Calculated properties

Ti-Fe-Pt compound TiFe₂Pt₉ in P4/mmm by r2SCAN meta-GGA → electrons per atom (filled shells, Ti 3d) 2.8, band centre from the Fermi level (filled shells, Ti 3d) -3.11 eV, electrons per atom (filled shells, Fe 3d) 6.3, band centre from the Fermi level (filled shells, Fe 3d) -4.24 eV, electrons per atom (filled shells, Pt 5d) 9.0, band centre from the Fermi level (filled shells, Pt 5d) -3.74 eV
Sr-Pd-Zn-Ga compound Sr₂Pd₄Zn₃Ga in P-4m2 by r2SCAN meta-GGA → electrons per atom (filled shells, Ga 4p) 2.5, band centre from the Fermi level (filled shells, Ga 4p) -2.86 eV
palladium gallium antimonide Pd₅GaSb in P4/mmm by r2SCAN meta-GGA → electrons per atom (filled shells, Pd 4d) 9.3, band centre from the Fermi level (filled shells, Pd 4d) -3.11 eV, electrons per atom (filled shells, Ga 4s) 1.2, band centre from the Fermi level (filled shells, Ga 4s) -6.69 eV, electrons per atom (filled shells, Ga 4p) 2.0, band centre from the Fermi level (filled shells, Ga 4p) -4.06 eV
HfSnSi₂O₇ in C2 by r2SCAN meta-GGA → electrons per atom (filled shells, Si 3p) 0.9, band centre from the valence band top (filled shells, Si 3p) -5.86 eV, electrons per atom (filled shells, O 2p) 5.1, band centre from the valence band top (filled shells, O 2p) -4.18 eV
lanthanum palladium tin phosphide La₂Pd₄SnP₃ in P-4m2 by r2SCAN meta-GGA → electrons per atom (filled shells, Sn 5s) 1.4, band centre from the Fermi level (filled shells, Sn 5s) -7.39 eV, electrons per atom (filled shells, Sn 5p) 2.5, band centre from the Fermi level (filled shells, Sn 5p) -3.60 eV, electrons per atom (filled shells, P 3p) 3.6, band centre from the Fermi level (filled shells, P 3p) -3.82 eV
K2Pt(NO2)4Br2 in P21/c by r2SCAN meta-GGA → electrons per atom (filled shells, K 3p) 6.0, band centre from the valence band top (filled shells, K 3p) -11.54 eV, electrons per atom (filled shells, Pt 5d) 8.3, band centre from the valence band top (filled shells, Pt 5d) -3.42 eV, electrons per atom (filled shells, N 2p) 2.5, band centre from the valence band top (filled shells, N 2p) -7.56 eV
La₄CSeS₂ in P2/m by r2SCAN+rVV10 → electrons per atom (filled shells, La 5d) 2.0, electrons per atom (filled shells, La 4f) 0.2, band centre from the Fermi level (filled shells, La 4f) -2.37 eV, electrons per atom (filled shells, C 2p) 3.2, band centre from the Fermi level (filled shells, C 2p) -1.43 eV, electrons per atom (filled shells, Se 4p) 4.4
BiXeF₉ in P-1 by r2SCAN+rVV10 → electrons per atom (filled shells, F 2p) 5.5, band centre from the valence band top (filled shells, F 2p) -2.22 eV
Rb2SnBr6 in I4/m by r2SCAN+rVV10 → electrons per atom (filled shells, Rb 4p) 6.0, band centre from the valence band top (filled shells, Rb 4p) -9.28 eV, electrons per atom (filled shells, Sn 5s) 1.2, band centre from the valence band top (filled shells, Sn 5s) -7.39 eV, electrons per atom (filled shells, Sn 5p) 1.9, electrons per atom (filled shells, Br 4p) 5.4
potassium bismuth double tungstate in C2/c by r2SCAN meta-GGA → electrons per atom (filled shells, K 3p) 6.0, band centre from the valence band top (filled shells, K 3p) -11.94 eV, electrons per atom (filled shells, Bi 6s) 1.8, band centre from the valence band top (filled shells, Bi 6s) -7.86 eV, electrons per atom (filled shells, Bi 6p) 1.1, band centre from the valence band top (filled shells, Bi 6p) -4.43 eV
hafnium vanadium iodide HfVI₆ in P-31m by r2SCAN+U+rVV10 → electrons per atom (filled shells, Hf 5d) 2.7, electrons per atom (filled shells, V 3d) 3.7, band centre from the valence band top (filled shells, V 3d) -0.82 eV, electrons per atom (filled shells, I 5p) 5.3, band centre from the valence band top (filled shells, I 5p) -2.05 eV
Hf2Pt9Ge in P4/mmm by r2SCAN meta-GGA → electrons per atom (filled shells, Hf 5d) 2.9, band centre from the Fermi level (filled shells, Hf 5d) -4.21 eV, electrons per atom (filled shells, Pt 5d) 9.0, band centre from the Fermi level (filled shells, Pt 5d) -3.80 eV, electrons per atom (filled shells, Ge 4s) 1.6, band centre from the Fermi level (filled shells, Ge 4s) -9.25 eV
cesium strontium uranium oxide CsSr₂UO₅ in Immm by r2SCAN+U → electrons per atom (filled shells, O 2p) 5.0, band centre from the valence band top (filled shells, O 2p) -2.72 eV
C6H14Cl2FeNO5 in P-1 by r2SCAN+rVV10 → electrons per atom (filled shells, C 2p) 2.7, band centre from the valence band top (filled shells, C 2p) -4.76 eV, electrons per atom (filled shells, O 2p) 4.8, band centre from the valence band top (filled shells, O 2p) -3.88 eV, electrons per atom (filled shells, Cl 3p) 5.6, band centre from the valence band top (filled shells, Cl 3p) -1.34 eV
MgZrSn in P4/nmm by r2SCAN meta-GGA → electrons per atom (filled shells, Zr 4d) 3.3, band centre from the Fermi level (filled shells, Zr 4d) -1.73 eV, electrons per atom (filled shells, Sn 5s) 1.4, band centre from the Fermi level (filled shells, Sn 5s) -8.11 eV, electrons per atom (filled shells, Sn 5p) 3.4, band centre from the Fermi level (filled shells, Sn 5p) -2.94 eV
La-Ga compound La₂Ga₃ in Cmcm by r2SCAN meta-GGA → electrons per atom (filled shells, Ga 4p) 2.2, band centre from the Fermi level (filled shells, Ga 4p) -1.95 eV
platinum gallium antimonide Pt₂GaSb in P-6m2 by r2SCAN meta-GGA → electrons per atom (filled shells, Sb 5s) 1.6, band centre from the Fermi level (filled shells, Sb 5s) -10.06 eV, electrons per atom (filled shells, Sb 5p) 3.1, band centre from the Fermi level (filled shells, Sb 5p) -4.44 eV
CrH₂P₃O₁₀ in P2₁/c by r2SCAN+U → electrons per atom (filled shells, Cr 3d) 4.0, band centre from the valence band top (filled shells, Cr 3d) -2.16 eV, electrons per atom (filled shells, H 1s) 0.4, band centre from the valence band top (filled shells, H 1s) -8.35 eV, electrons per atom (filled shells, P 3p) 1.1, band centre from the valence band top (filled shells, P 3p) -6.55 eV
Ca2LaScS4 in P2/m by r2SCAN meta-GGA → electrons per atom (filled shells, La 5d) 2.2, electrons per atom (filled shells, La 4f) 0.2, band centre from the Fermi level (filled shells, La 4f) -3.35 eV, electrons per atom (filled shells, Sc 3d) 1.8, band centre from the Fermi level (filled shells, Sc 3d) -3.05 eV, electrons per atom (filled shells, S 3p) 5.0
V-Cr-Co compound V₆Cr₅Co in Immm by r2SCAN meta-GGA → electrons per atom (filled shells, V 3d) 3.9, band centre from the Fermi level (filled shells, V 3d) -1.76 eV, electrons per atom (filled shells, Cr 3d) 5.2, band centre from the Fermi level (filled shells, Cr 3d) -1.69 eV, electrons per atom (filled shells, Co 3d) 7.8, band centre from the Fermi level (filled shells, Co 3d) -2.63 eV
La6AuN in R-3 by r2SCAN meta-GGA → electrons per atom (filled shells, N 2p) 3.9, band centre from the Fermi level (filled shells, N 2p) -3.34 eV
cesium calcium nickel fluoride Cs₄CaNi₃F₁₂ in R-3m by r2SCAN+U → electrons per atom (filled shells, Cs 5p) 6.0, band centre from the valence band top (filled shells, Cs 5p) -5.42 eV, electrons per atom (filled shells, Ni 3d) 8.2, band centre from the valence band top (filled shells, Ni 3d) -1.60 eV, electrons per atom (filled shells, F 2p) 5.8, band centre from the valence band top (filled shells, F 2p) -2.36 eV
C12H12N4O2S in P-1 by r2SCAN+rVV10 → electrons per atom (filled shells, C 2p) 2.8, band centre from the valence band top (filled shells, C 2p) -4.82 eV, electrons per atom (filled shells, H 1s) 0.7, band centre from the valence band top (filled shells, H 1s) -5.40 eV, electrons per atom (filled shells, O 2p) 4.4, band centre from the valence band top (filled shells, O 2p) -3.47 eV
rubidium manganese sulfide Rb₃MnS₃ in P2₁/c by r2SCAN+rVV10 → electrons per atom (filled shells, Rb 4p) 6.0, band centre from the valence band top (filled shells, Rb 4p) -10.96 eV, electrons per atom (filled shells, Mn 3d) 5.4, band centre from the valence band top (filled shells, Mn 3d) -2.60 eV, electrons per atom (filled shells, S 3p) 5.1, band centre from the valence band top (filled shells, S 3p) -1.93 eV
C₆H₁₃HgNO₂Se in P2₁ by r2SCAN+rVV10 → electrons per atom (filled shells, N 2p) 4.0, band centre from the valence band top (filled shells, N 2p) -6.24 eV, electrons per atom (filled shells, H 1s) 0.6, band centre from the valence band top (filled shells, H 1s) -5.72 eV, electrons per atom (filled shells, Hg 5d) 9.8, band centre from the valence band top (filled shells, Hg 5d) -6.17 eV
Y-Ru-Cu-In compound Y₄RuCu₂In in R-3m by r2SCAN meta-GGA → electrons per atom (filled shells, Y 4d) 2.1, band centre from the Fermi level (filled shells, Y 4d) -1.98 eV, electrons per atom (filled shells, Ru 4d) 7.6, band centre from the Fermi level (filled shells, Ru 4d) -1.77 eV, electrons per atom (filled shells, Cu 3d) 9.7, band centre from the Fermi level (filled shells, Cu 3d) -2.98 eV
Hf-Ir-Cu compound Hf₄Ir₃Cu in I4/mmm by r2SCAN meta-GGA → electrons per atom (filled shells, Hf 5d) 3.0, band centre from the Fermi level (filled shells, Hf 5d) -3.29 eV, electrons per atom (filled shells, Ir 5d) 7.9, band centre from the Fermi level (filled shells, Ir 5d) -3.57 eV, electrons per atom (filled shells, Cu 3d) 9.7, band centre from the Fermi level (filled shells, Cu 3d) -3.40 eV
Ni-Cu compound NiCu₆ in R-3m by r2SCAN meta-GGA → electrons per atom (filled shells, Ni 3d) 9.0, band centre from the Fermi level (filled shells, Ni 3d) -1.40 eV, electrons per atom (filled shells, Cu 3d) 9.8, band centre from the Fermi level (filled shells, Cu 3d) -2.97 eV
Y2SnSi in P21/m by r2SCAN meta-GGA → electrons per atom (filled shells, Y 4d) 2.2, band centre from the Fermi level (filled shells, Y 4d) -2.01 eV, electrons per atom (filled shells, Sn 5s) 1.3, band centre from the Fermi level (filled shells, Sn 5s) -7.86 eV, electrons per atom (filled shells, Sn 5p) 2.9, band centre from the Fermi level (filled shells, Sn 5p) -2.72 eV
bandylite (Cu[B(OH)₄]Cl) by r2SCAN+U → electrons per atom (filled shells, Cu 3d) 9.2, band centre from the valence band top (filled shells, Cu 3d) -3.39 eV, electrons per atom (filled shells, H 1s) 0.4, band centre from the valence band top (filled shells, H 1s) -6.69 eV, electrons per atom (filled shells, B 2p) 1.0, band centre from the valence band top (filled shells, B 2p) -6.46 eV
HfP2Se6 in Fdd2 by r2SCAN+rVV10 → electrons per atom (filled shells, Hf 5d) 2.6, electrons per atom (filled shells, P 3p) 3.0, electrons per atom (filled shells, Se 4p) 4.4, band centre from the valence band top (filled shells, Se 4p) -2.10 eV
Ge2Sb2Se5 in P-3m1 by r2SCAN+rVV10 → electrons per atom (filled shells, Se 4p) 4.4, band centre from the valence band top (filled shells, Se 4p) -3.38 eV